DFT results

| Formula | Symmetry | Method | Electron–hole directional contrast (r2SCAN) |
|---|---|---|---|
| Te2BrCl | C2/m | derived from a calculation of effective masses (r2SCAN on HSE06+D3's structure, without spin-orbit coupling) | 12.3 |